Formula & Symmetry & Method & Remark & Result \\
\hline
Gd$_{2}$FeN$_{3}$ & Immm & r2SCAN & - & density 8.75 g/cm^3; energy relative to the most stable decomposition products -69 meV atom⁻¹; cohesion energy 5.82 eV per atom \\
amorphous Fe$_{67}$B$_{19}$Nb$_{7}$Ti$_{7}$ & - & r2SCAN & a learned potential made the glass & density 7.238 g/cm^3; formation energy per atom (E$_{form}$) -0.007 eV per atom \\
YIn3N4 & Pm-3m & r2SCAN & - & density 7.668 g/cm^3; average nearest-neighbor distance 2.366 Å; lattice constant a 4.732 Å; mean Y-site bond distance (CN = 6) 2.366 Å \\
Mn5Fe2 & Cmmm & r2SCAN & - & density 6.95 g/cm^3; energy relative to the most stable decomposition products 78 meV atom⁻¹; cohesion energy 3.56 eV per atom; total density of states (TDOS) at E$_{F}$ 0.57 per eV per atom \\
TaWOs$_{4}$Al$_{2}$ & P4/mmm & r2SCAN & - & density 16.82 g/cm^3; energy relative to the most stable decomposition products 46 meV atom⁻¹; cohesion energy 7.37 eV per atom; total density of states (TDOS) at E$_{F}$ 0.38 per eV per atom \\
WSi$_{2}$O$_{7}$ & Pa$\bar{3}$ & r2SCAN & - & density 4.13 g/cm^3; energy relative to the most stable decomposition products 50 meV atom⁻¹; cohesion energy 6.41 eV per atom \\
ScAl$_{2}$N$_{3}$ & Cmc2$_{1}$ & r2SCAN & - & density 3.39 g/cm^3; energy relative to the most stable decomposition products 119 meV atom⁻¹; cohesion energy 5.96 eV per atom \\
Ta2Ir3B5 & C2/m & r2SCAN & - & density 15.61 g/cm^3; energy relative to the most stable decomposition products 274 meV atom⁻¹; cohesion energy 7.14 eV per atom; total density of states (TDOS) at E$_{F}$ 0.36 per eV per atom \\